Calculated properties

r2SCAN+rVV10 predicts that Ba6N2Te3 (R-3c, No. 167) has a constant-volume heat capacity (Cv, 50 K) of 147 J/(mol K), a constant-volume heat capacity (Cv, 100 K) of 213 J/(mol K), a constant-volume heat capacity (Cv, 200 K) of 253 J/(mol K), a constant-volume heat capacity (Cv, 298 K) of 264 J/(mol K), a constant-volume heat capacity (Cv, 600 K) of 272 J/(mol K) and a constant-volume heat capacity (Cv, 1000 K) of 273 J/(mol K).

r2SCAN meta-GGA predicts that CrUSe3 (Pnma) has a constant-volume heat capacity (Cv, 50 K) of 48.5 J/(mol K), a constant-volume heat capacity (Cv, 100 K) of 91.0 J/(mol K), a constant-volume heat capacity (Cv, 200 K) of 114.5 J/(mol K), a constant-volume heat capacity (Cv, 298 K) of 120.0 J/(mol K), a constant-volume heat capacity (Cv, 600 K) of 123.5 J/(mol K) and a constant-volume heat capacity (Cv, 1000 K) of 124.5 J/(mol K).

r2SCAN meta-GGA gives LaAs2P3 (P21/m, No. 11) a constant-volume heat capacity (Cv, 50 K) of 41.4 J/(mol K), a constant-volume heat capacity (Cv, 100 K) of 81.0 J/(mol K), a constant-volume heat capacity (Cv, 200 K) of 120.0 J/(mol K), a constant-volume heat capacity (Cv, 298 K) of 134.4 J/(mol K), a constant-volume heat capacity (Cv, 600 K) of 145.2 J/(mol K) and a constant-volume heat capacity (Cv, 1000 K) of 148.2 J/(mol K).

r2SCAN meta-GGA gives AuRbF6 (R-3, No. 148) a constant-volume heat capacity (Cv, 50 K) of 58.4 J/(mol K), a constant-volume heat capacity (Cv, 100 K) of 99.2 J/(mol K), a constant-volume heat capacity (Cv, 200 K) of 144.0 J/(mol K), a constant-volume heat capacity (Cv, 298 K) of 166.4 J/(mol K), a constant-volume heat capacity (Cv, 600 K) of 188.8 J/(mol K) and a constant-volume heat capacity (Cv, 1000 K) of 196.0 J/(mol K).

r2SCAN+rVV10 predicts that HgAs2 (P-3m1, No. 164) has a constant-volume heat capacity (Cv, 50 K) of 41.4 J/(mol K), a constant-volume heat capacity (Cv, 100 K) of 56.4 J/(mol K), a constant-volume heat capacity (Cv, 200 K) of 68.4 J/(mol K), a constant-volume heat capacity (Cv, 298 K) of 71.7 J/(mol K), a constant-volume heat capacity (Cv, 600 K) of 74.1 J/(mol K) and a constant-volume heat capacity (Cv, 1000 K) of 74.4 J/(mol K).

r2SCAN+U predicts that MnTiB2O6 (R-3, No. 148) has a constant-volume heat capacity (Cv, 50 K) of 13 J/(mol K), a constant-volume heat capacity (Cv, 100 K) of 52 J/(mol K), a constant-volume heat capacity (Cv, 200 K) of 117 J/(mol K), a constant-volume heat capacity (Cv, 298 K) of 156 J/(mol K), a constant-volume heat capacity (Cv, 600 K) of 212 J/(mol K) and a constant-volume heat capacity (Cv, 1000 K) of 233 J/(mol K).

r2SCAN+rVV10 gives CaLaAsTe (R3m) a constant-volume heat capacity (Cv, 50 K) of 40.4 J/(mol K), a constant-volume heat capacity (Cv, 100 K) of 75.2 J/(mol K), a constant-volume heat capacity (Cv, 200 K) of 92.4 J/(mol K), a constant-volume heat capacity (Cv, 298 K) of 96.4 J/(mol K), a constant-volume heat capacity (Cv, 600 K) of 98.8 J/(mol K) and a constant-volume heat capacity (Cv, 1000 K) of 99.6 J/(mol K).

r2SCAN meta-GGA gives Ti3TaN4 (Pm-3m) a constant-volume heat capacity (Cv, 50 K) of 20.0 J/(mol K), a constant-volume heat capacity (Cv, 100 K) of 61.6 J/(mol K), a constant-volume heat capacity (Cv, 200 K) of 118.4 J/(mol K), a constant-volume heat capacity (Cv, 298 K) of 151.2 J/(mol K), a constant-volume heat capacity (Cv, 600 K) of 184.8 J/(mol K) and a constant-volume heat capacity (Cv, 1000 K) of 193.6 J/(mol K).

r2SCAN+rVV10 predicts that Y3K4SbSe8 (R-3m, No. 166) has a constant-volume heat capacity (Cv, 50 K) of 158 J/(mol K), a constant-volume heat capacity (Cv, 100 K) of 301 J/(mol K), a constant-volume heat capacity (Cv, 200 K) of 370 J/(mol K), a constant-volume heat capacity (Cv, 298 K) of 386 J/(mol K), a constant-volume heat capacity (Cv, 600 K) of 395 J/(mol K) and a constant-volume heat capacity (Cv, 1000 K) of 398 J/(mol K).

r2SCAN meta-GGA gives stannite copper cadmium tin selenide (Cu2CdSnSe4) a constant-volume heat capacity (Cv, 50 K) of 81.6 J/(mol K), a constant-volume heat capacity (Cv, 100 K) of 144.8 J/(mol K), a constant-volume heat capacity (Cv, 200 K) of 182.4 J/(mol K), a constant-volume heat capacity (Cv, 298 K) of 191.2 J/(mol K), a constant-volume heat capacity (Cv, 600 K) of 197.6 J/(mol K) and a constant-volume heat capacity (Cv, 1000 K) of 199.2 J/(mol K).

r2SCAN+U predicts that MnMg2BiO6 (R3, No. 146) has a constant-volume heat capacity (Cv, 50 K) of 20 J/(mol K), a constant-volume heat capacity (Cv, 100 K) of 63 J/(mol K), a constant-volume heat capacity (Cv, 200 K) of 148 J/(mol K), a constant-volume heat capacity (Cv, 298 K) of 192 J/(mol K), a constant-volume heat capacity (Cv, 600 K) of 233 J/(mol K) and a constant-volume heat capacity (Cv, 1000 K) of 243 J/(mol K).

r2SCAN meta-GGA gives YNi2 (Fd-3m) a constant-volume heat capacity (Cv, 50 K) of 19.8 J/(mol K), a constant-volume heat capacity (Cv, 100 K) of 48.6 J/(mol K), a constant-volume heat capacity (Cv, 200 K) of 66.6 J/(mol K), a constant-volume heat capacity (Cv, 298 K) of 70.8 J/(mol K), a constant-volume heat capacity (Cv, 600 K) of 73.8 J/(mol K) and a constant-volume heat capacity (Cv, 1000 K) of 74.4 J/(mol K).

r2SCAN+rVV10 predicts that palladium dioxide (PdO2) (P63mc, No. 186) has a constant-volume heat capacity (Cv, 50 K) of 5.4 J/(mol K), a constant-volume heat capacity (Cv, 100 K) of 15.0 J/(mol K), a constant-volume heat capacity (Cv, 200 K) of 37.2 J/(mol K), a constant-volume heat capacity (Cv, 298 K) of 52.2 J/(mol K), a constant-volume heat capacity (Cv, 600 K) of 67.8 J/(mol K) and a constant-volume heat capacity (Cv, 1000 K) of 72.3 J/(mol K).

r2SCAN+rVV10 gives iron indium selenide (FeIn2Se4) (I-42m, No. 121) a constant-volume heat capacity (Cv, 50 K) of 67.9 J/(mol K), a constant-volume heat capacity (Cv, 100 K) of 121.8 J/(mol K), a constant-volume heat capacity (Cv, 200 K) of 157.5 J/(mol K), a constant-volume heat capacity (Cv, 298 K) of 166.6 J/(mol K), a constant-volume heat capacity (Cv, 600 K) of 172.2 J/(mol K) and a constant-volume heat capacity (Cv, 1000 K) of 173.6 J/(mol K).

r2SCAN meta-GGA gives MnAg2Sb2S6 (C2/m, No. 12) a constant-volume heat capacity (Cv, 50 K) of 97 J/(mol K), a constant-volume heat capacity (Cv, 100 K) of 186 J/(mol K), a constant-volume heat capacity (Cv, 200 K) of 245 J/(mol K), a constant-volume heat capacity (Cv, 298 K) of 261 J/(mol K), a constant-volume heat capacity (Cv, 600 K) of 271 J/(mol K) and a constant-volume heat capacity (Cv, 1000 K) of 273 J/(mol K).

r2SCAN meta-GGA gives Heusler SnPd2Sc a constant-volume heat capacity (Cv, 50 K) of 45.6 J/(mol K), a constant-volume heat capacity (Cv, 100 K) of 75.6 J/(mol K), a constant-volume heat capacity (Cv, 200 K) of 92.4 J/(mol K), a constant-volume heat capacity (Cv, 298 K) of 96.4 J/(mol K), a constant-volume heat capacity (Cv, 600 K) of 98.8 J/(mol K) and a constant-volume heat capacity (Cv, 1000 K) of 99.6 J/(mol K).